Calculations on I-42m Zr3GeO8(001) on Fm-3m TaC(100) with r²SCAN+rVV10 (remark: this method missed its lab check) yield an out-of-plane ε_∞ of the film of 4.55.